Compound; Symmetry; Functional; Result
PbCs2S2; #14; r²SCAN+rVV10; mean energy of the filled sulfur 3p states measured from the valence band edge -1.37 eV
ScNiBaS3; #2; DFT-r2SCAN; mean energy of the filled sulfur 3p states measured from the valence band edge -3.53 eV
CeLi2RbI6; #146; r²SCAN+U; mean energy of the filled iodine 5p states measured from the valence band edge -1.41 eV
SnInCsBr4; #107; r²SCAN+rVV10; "mean energy of the filled tin 5s states measured from the valence band edge -5.95 eV; number of electrons in occupied 5p states per Sn atom 1.6; number of electrons in occupied 4p states per Br atom 5.5; mean energy of the filled bromine 4p states measured from the valence band edge -3.27 eV"
La2PdSe3; Pnma; r²SCAN+rVV10; mean energy of the filled selenium 4p states measured from the valence band edge -3.34 eV
HfCuRbTeS2; #63; r²SCAN+rVV10; "mean energy of the filled tellurium 5s states measured from the valence band edge -12.08 eV; number of electrons in occupied 5p states per Te atom 4.7; mean energy of the filled tellurium 5p states measured from the valence band edge -3.53 eV; number of electrons in occupied 3p states per S atom 4.8; mean energy of the filled sulfur 3p states measured from the valence band edge -4.31 eV"
ZrSc2Tl2Se6; #12; r²SCAN+rVV10; mean energy of the filled selenium 4p states measured from the valence band edge -2.68 eV
Ag3BiSe3; R-3; r²SCAN+rVV10; mean energy of the filled selenium 4p states measured from the valence band edge -2.66 eV